{"formula": "Y2RhAgC", "sg": "P4/mmm, No. 123", "xc": "r²SCAN", "cell volume (Z = 1) [Å³]": 96.60}
{"formula": "CaRhSi", "sg": "P4/nmm, No. 129", "xc": "SevenNet-0 (machine-learned potential)", "unit cell volume [Å³]": 121.0, "number of atoms in the cell": 6}
{"formula": "zinc aluminate spinel", "xc": "LDA", "volume of the conventional unit cell [Å³]": 514.5, "number of formula units Z": 8}
{"formula": "In4Al2B2Sb3As5", "sg": "Pm, No. 6", "xc": "LDA", "unit-cell volume (16 atoms) [Å³]": 383.9}
{"formula": "Cu2SnCl6", "sg": "R-3, No. 148", "xc": "HSE06+D3", "unit cell volume (hexagonal axes, 27 atoms) [Å³]": 651.4}
{"formula": "GaTa4Te4Se4", "sg": "F-43m, No. 216", "xc": "GGA-PBE", "unit-cell volume (52 atoms) [Å³]": 1273}
{"formula": "PdAu2In3", "sg": "R3m", "xc": "r²SCAN", "unit cell volume (hexagonal axes) [Å³]": 398.6, "number of atoms in the cell": 18}
{"formula": "LaTa3O9", "sg": "C2/m, No. 12", "xc": "SevenNet-0 (machine-learned potential)", "unit cell volume [Å³]": 749.6, "number of formula units Z": 4}
{"formula": "WRh3", "sg": "P6_3/mmc, No. 194", "xc": "r²SCAN", "conventional cell volume [Å³]": 112.3, "number of formula units Z": 2}
{"formula": "Cs3Rb2Cl5", "sg": "P4/mmm, No. 123", "xc": "PET-MAD-S 1.6 (machine-learned potential)", "unit-cell volume [Å³]": 334.6, "number of formula units Z": 1}
{"formula": "Ag2Cu2Zn", "sg": "R-3m, No. 166", "xc": "r²SCAN", "unit cell volume (hexagonal axes, 15 atoms) [Å³]": 215.8}
{"formula": "Ba2CdTeO6", "sg": "Fm-3m", "xc": "r2SCAN+D3(BJ)-ATM", "conventional cell volume (Z = 4) [Å³]": 582.0}
{"formula": "Hf3VAlSi3", "sg": "Pm, No. 6", "xc": "LDA", "cell volume (Z = 1) [Å³]": 126.6}
{"formula": "TlSe-type InGaTe2", "sg": "I4/mcm", "xc": "SOGGA", "unit cell volume (16 atoms) [Å³]": 440.6, "volume per atom [Å³]": 27.54}
{"formula": "wurtzite CdTe", "sg": "P63mc", "xc": "GGA-PBE", "cell volume V [Å³]": 145.8, "number of formula units Z": 2, "volume per atom [Å³]": 36.46}
{"formula": "Be11C4N2", "sg": "C2/m, No. 12", "xc": "r2SCAN+rVV10", "unit cell volume (Z = 2) [Å³]": 248.5}
{"formula": "Zr2GaB", "sg": "R-3m, No. 166", "xc": "PBEsol+SOC", "unit cell volume (hexagonal axes, Z = 3) [Å³]": 206.2}
{"formula": "Ac3Cu2GaO9", "sg": "P-3m1, No. 164", "xc": "r²SCAN", "conventional cell volume (15 atoms) [Å³]": 181.8}
{"formula": "Ba3Mg3AsP2H3", "sg": "R3, No. 146", "xc": "MACE-MPA-0 (machine-learned potential)", "unit-cell volume (hexagonal axes) [Å³]": 778.9, "number of formula units Z": 3}
{"formula": "Ca4InSnP2", "sg": "Amm2", "xc": "r2SCAN+rVV10", "cell volume [Å³]": 451.2, "number of formula units Z": 2}
{"formula": "ZrTa5C6", "sg": "Cmmm, No. 65", "xc": "GGA-PBEsol", "unit-cell volume [Å³]": 269.1, "number of atoms in the cell": 24, "volume per atom [Å³]": 11.21}
{"formula": "lithium metathioborate (LiBS2)", "sg": "R3m, No. 160", "xc": "GGA-PBE", "volume of the conventional unit cell (hexagonal axes, 12 atoms) [Å³]": 184.8, "volume per atom [Å³]": 15.40}
{"formula": "CoCu3Sn6", "sg": "P3m1, No. 156", "xc": "r²SCAN", "conventional cell volume (10 atoms) [Å³]": 199.6}
{"formula": "Nb3Ni5Sb5", "sg": "C2, No. 5", "xc": "r²SCAN", "unit-cell volume (26 atoms) [Å³]": 508.8}
{"formula": "PbSiGe2", "sg": "P3m1, No. 156", "xc": "LDA", "conventional cell volume (Z = 2) [Å³]": 207.2}
{"formula": "Hg4CdSe2Te3", "sg": "Imm2, No. 44", "xc": "HSE", "cell volume V [Å³]": 656.7, "number of formula units Z": 2, "volume per atom [Å³]": 32.84}
{"formula": "brookite titanium dioxide", "xc": "SevenNet-l3i5 (machine-learned potential)", "cell volume V (Z = 8) [Å³]": 264.8}
{"formula": "Y2PTe2S", "sg": "P-3m1, No. 164", "xc": "PET-OMat-S (machine-learned potential)", "unit cell volume [Å³]": 148.2, "number of atoms in the cell": 6, "volume per atom [Å³]": 24.71}
{"formula": "Ba2RhGe", "sg": "P4/nmm, No. 129", "xc": "r²SCAN", "volume of the unit cell (8 atoms) [Å³]": 304.3}
{"formula": "Ta5W4Al", "sg": "P4/mmm, No. 123", "xc": "LDA", "conventional cell volume [Å³]": 161.1, "number of formula units Z": 1}
{"formula": "BaPdAlSi2", "sg": "I4mm", "xc": "HSE", "volume of the conventional unit cell [Å³]": 205.9, "number of atoms in the cell": 10}
{"formula": "MnP-type nickel monosilicide", "xc": "r²SCAN", "cell volume V [Å³]": 95.36, "number of atoms in the cell": 8}